With r2SCAN+rVV10, we obtain for Y$_3$NTe$_3$ [P2$_1$/c] an elastic stiffness C46 of -7.2 GPa.
With r2SCAN, we obtain for Zn$_3$IrAu$_2$ [P4/mmm] a lowest zone-center optical phonon frequency (negative if imaginary) of 47.95 cm-1.
Calculations on Sn2SeTe [Cm] (+1% uniaxial strain along [100], other dimensions held) with MS0 (remark: doubtful: the gap is so narrow that the bands may be inverted) yield a m$_h$* (harmonic average over directions) of 0.161 m₀.
With HSEsol, we obtain for Ir$_2$CoPdSi$_2$ [P3m1] (-1% equibiaxial strain in (0001)) (remark: doubtful) a volume of 12.9 Å³/atom.
Calculations on a defect pair of a Ga vacancy and substitutional Li on the Zn site in IGZO (InGaZnO$_4$) [P2/m] (long-range-ordered alloy) with HSE06 (remark: the host may rearrange around Li_Zn–v_Ga(+2); Li_Zn–v_Ga can rearrange into a lower defect; another spin is within 0.1 eV) yield a μ$_{spin}$(q = +2) of 0 μ_B.
With r2SCAN, we obtain for Mn3Co4Al [I4/mmm] a highest lattice vibrational frequency of 362 cm-1, a first moment of the normalized phonon density of states of 244 cm-1, a θ$_D$ (from mean phonon frequency) of 468 K, a largest frequency gap in the phonon band structure of 12 cm-1, a vibrational zero-point energy of 45.4 meV per atom and a gravimetric heat capacity at constant volume (298 K) of 0.414 J g⁻¹ K⁻¹.
With r2SCAN, we obtain for BaSrMgZn [F$\bar{4}$3m] an absorption cross section per particle volume (C$_{abs}$/V) for a small sphere immersed in water, 400 to 700 nm of 34 μm²/μm³ and an absorption cross section per particle volume (C$_{abs}$/V) for a small sphere immersed in water, 700 to 1350 nm of 8.7 μm²/μm³.
Calculations on SnSiSeS [P2$_1$/m] with HSE06 yield a calculated bandgap of 0.89 eV.
With HSE06, we obtain for the (110) facet of CaAlSi [I4$_1$md] (film thickness 13.4 Å) (remark: doubtful: it includes the strain energy of another functional's geometry) a surface energy σ of 0.92 J m⁻².
Calculations on trigonal ErH3 [P-3c1] with r2SCAN yield a shortest Er–H bond length of 2.10 Å and a shortest H–H distance of 2.10 Å.
With r2SCAN+rVV10, we obtain for Y$_4$BiSe$_2$ [Cmcm] a volume of 26.9 Å³/atom.
Calculations on Mg$_4$P$_6$As$_{12}$S [I$\bar{4}$3m] with PBEsol yield a calculated lowest direct band-gap energy E$_{dir}$ of 0.346 eV.